Calculated properties

| Compound | Symmetry | Case | Method | Remark | Result | observed |
|---|---|---|---|---|---|---|
| yaroshevskite (Cu9V4O18Cl2) | - | - | r2SCAN+U | - | magnetic moment 0.09 μB/atom | - |
| trigonal barium bismuth oxide BaBi2O6 | P-31m, no. 162 | - | DFT-HSE06 | - | calculated band gap Eg 2.82 eV | band gap = 1.93 eV (PbSb2O6 type) |
| hexagonal Ga(IO3)3 | P63, no. 173 | (10-10) face, terminated by O over O, I and O, from the bulk band edges | DFT-HSE06 | - | surface EA 4.40 eV | - |
| orthorhombic cesium lutetium mercury telluride CsLuHgTe3 | Cmcm, no. 63 | - | r2SCAN+rVV10 | - | calculated smallest direct gap including spin–orbit coupling (SOC) 1.03 eV | - |
| monoclinic intermetallic Ag2InAl | C2/m, no. 12 | - | DFT-r2SCAN | - | mean Bader basin volume V_Bader of Ag 20.4 Å^3; mean Bader basin volume V_Bader of In 20.5 Å^3; mean Bader basin volume V_Bader of Al 13.4 Å^3 | - |
| Ru4Al3B2 | P4/mmm | electrons | r2SCAN+SOC | The undoped crystal's own electrons and holes change the coefficient by 10 μV/K or more up to 10²¹ per cm³ at 300 K, up to 10²¹ at 600 K and up to 10²¹ at 900 K, and the second set's often at heavier doping and lower temperature too. Those values, of which some even have their sign reversed, hang on the overlap, and on giving electrons and holes the same relaxation time. r2SCAN can close a real gap. HSE06 gives these bands no gap | Seebeck coefficient α for a doping density of 1e+18/cm³ at 900 K 7 μV/K; Seebeck coefficient α for a doping density of 1e+19/cm³ at 900 K 7 μV/K; Seebeck coefficient α for a doping density of 1e+20/cm³ at 900 K 7 μV/K; Seebeck coefficient α for a doping density of 1e+21/cm³ at 900 K 7 μV/K | - |
| monoclinic Sb4Te3Se3 | Cm, no. 8 | mobile electrons | HSE06+SOC | - | maximum S²σ/τ at 300 K for abs(S) ≥ 100 μV/K 0.97 ×10¹⁰ W/(m K² s); maximum S²σ/τ at 600 K for abs(S) ≥ 100 μV/K 7.7 ×10¹⁰ W/(m K² s) | - |
| tetragonal barium iridium oxide Ba2IrO4 | I4/mmm, no. 139 | (100) face, 6.0 Å film | HSE03 | doubtful: it includes the strain energy of another functional's geometry | surface energy per unit area 1.07 J m⁻² | - |
| monoclinic intermetallic MnNi2Pt6 | C2/m, no. 12 | - | DFT-r2SCAN | - | magnitude of the spin contribution to the manganese magnetic moment in the presence of SOC 3.91 μB; magnitude of the spin contribution to the nickel magnetic moment in the presence of SOC 1.00 μB | - |
| zincblende GaN | - | mobile electrons | HSE06+SOC | - | highest power factor normalised by the relaxation time at 300 K 1.8 ×10¹⁰ W/(m K² s); highest power factor normalised by the relaxation time at 600 K 5.0 ×10¹⁰ W/(m K² s); highest power factor normalised by the relaxation time at 900 K 8.9 ×10¹⁰ W/(m K² s) | - |
| cubic Hf3GeO8 | P-43m, no. 215 | hole-type charge carriers | HSE06+SOC | - | Seebeck coefficient α for a doping density of 1e+18/cm³ at 900 K 911 μV/K; Seebeck coefficient α for a doping density of 1e+19/cm³ at 900 K 712 μV/K; Seebeck coefficient α for a doping density of 1e+20/cm³ at 900 K 514 μV/K; Seebeck coefficient α for a doping density of 1e+21/cm³ at 900 K 314 μV/K | - |
| film of cubic CdSe (110) on cubic ZnTe (110) | - | - | r2SCAN+rVV10 with HSE06 band edges | - | Ec(CdSe) - Ec(ZnTe) -1.46 eV | the interface of ZnTe with CdSe: conduction band offset = 1.35 eV (ZnTe's edge is the higher, film) |
| tetragonal intermetallic LaMg4Pd2 | P42/mnm, no. 136 | - | DFT-r2SCAN | - | energy width ΔE of the hyperbolic window 0.00 eV; average interband ε₂ between 800 and 2500 nm 43 | - |
| hexagonal intermetallic Ag3Au3Zn10 | P-62m, no. 189 | - | DFT-r2SCAN | - | density of states at the Fermi energy including spin-orbit interaction 0.19 per eV per atom | - |
| trigonal W3MoS5Se3 | P3m1, no. 156 | - | GFN1-xTB (tight binding) | doubtful: it relaxed to a cell whose proportions differ from the given one's by over 8% | wavenumber of the lowest-lying optical phonon at the Brillouin zone centre (negative if imaginary) 14.95 cm-1 | - |
| orthorhombic indium molybdenum oxide InMoO4 | Cmmm, no. 65 | at 300 K | r2SCAN+U | - | median heat-carrier speed in the least thermally conductive direction 2.7 km s⁻¹; median lifetime of phonons carrying heat along the worst-conducting direction 6.5 ps | - |
| tetragonal intermetallic Sc5Pt4In | P4/mmm, no. 123 | - | DFT-r2SCAN | - | average Bader charge of Sc 1.63 e; average Bader charge of Pt -1.76 e; average Bader charge of In -1.12 e | - |
| tetragonal CdZnGe2P4 | I-4, no. 82 | hole-type charge carriers | HSE06+SOC | - | highest power factor normalised by the relaxation time at 300 K 14 ×10¹⁰ W/(m K² s); highest power factor normalised by the relaxation time at 600 K 43 ×10¹⁰ W/(m K² s); highest power factor normalised by the relaxation time at 900 K 76 ×10¹⁰ W/(m K² s) | - |
| P-4m2 Ga2AsP(112) [zincblende (110)] on I-42d CuGaSe2(110), fit 2 | - | - | r2SCAN+rVV10 with dielectric-dependent hybrid r2SCAN band edges | not checked against measurements | Ev(Ga2AsP) - Ev(CuGaSe2) 0.00 eV; Ec(Ga2AsP) - Ec(CuGaSe2) 0.52 eV | - |
| tetragonal magnesium scandium hafnium nitride MgScHf2N | P4/mmm, no. 123 | - | PET-MAD-S 1.6 (machine-learned potential) | - | stiffness matrix element C44 83.41 GPa; Poisson's ratio (Hill) 0.251; polycrystalline longitudinal sound velocity 4.960 km s⁻¹; polycrystalline transverse sound velocity 2.859 km s⁻¹; θD from elastic constants 362.4 K | - |
| trigonal barium iron niobium oxide Ba2FeNbO6 | P-3m1, no. 164 | - | r2SCAN+U | - | TCW -52 K | - |
| tetragonal calcium indium sulfide CaIn2S4 | I422, no. 97 | - | MACE-MPA-0 (machine-learned potential) | - | stiffness matrix element C11 38.26 GPa; stiffness matrix element C12 42.04 GPa; stiffness matrix element C13 16.19 GPa; stiffness matrix element C33 111.4 GPa; stiffness matrix element C44 11.80 GPa | - |
| monoclinic magnesium tantalum molybdenum oxide Mg2TaMoO6 | P21/m, no. 11 | - | r2SCAN+U | - | average electron effective mass 1.40 mₑ | - |
| rhombohedral SnP2Se6 | R3, no. 146 | - | r2SCAN+rVV10 | - | maximum phonon frequency 467 cm-1; average phonon frequency 186 cm-1; Debye temperature from the mean phonon frequency 357 K; widest gap in the phonon density of states 114 cm-1; zero-point vibrational energy 34.6 meV per atom; gravimetric heat capacity at constant volume (298 K) 0.313 J g⁻¹ K⁻¹ | - |
| Ca2SbS | R-3m | - | r2SCAN+rVV10 | - | density of states at the Fermi level 0.37 per eV per atom | - |
| triclinic hafnium nitride Hf7N8 | P-1, no. 2 | - | DFT-r2SCAN | - | volume per atom 12.2 Å³/atom | - |
| tetragonal intermetallic Mn5Fe2Ni7 | P4/mmm, no. 123 | +2.4% biaxial strain in the (001) plane | MEAM (force field) | - | strain energy Es 3.881 meV per atom; mean in-plane stress σ∥ (positive = tensile) 2.270 GPa | - |
| cubic YB6 (111) on tetragonal CuAl2 (110) | - | - | r2SCAN+rVV10 | - | ideal work of separation 1.94 J m⁻²; shortest interatomic distance across the interface 2.16 Å; work function of YB6 minus that of CuAl2 -0.14 eV | - |
| monoclinic Al3BNP3 | Cm, no. 8 | +2% biaxial strain in the (010) plane | DFT-r2SCAN | - | median photon energy of the optical transitions 5.264 eV; strain energy Es 9.754 meV per atom; mean in-plane stress σ∥ (positive = tensile) 4.924 GPa | - |
| cubic thorium rhodium arsenide ThRhAs | P-43m, no. 215 | - | DFT-r2SCAN | - | volume per atom 22.6 Å³/atom | - |
| melt-quenched amorphous Ge17Se64Te19 | - | - | r2SCAN with HSE06's shift | a learned potential made the glass | real part of the refractive index at 1550 nm 2.895 | - |
| trigonal yttrium aluminum nitride YAlN2 | P3m1, no. 156 | -1.5% uniaxial strain along [1-100] | QSGW | - | calculated minimum vertical band gap 4.285 eV | - |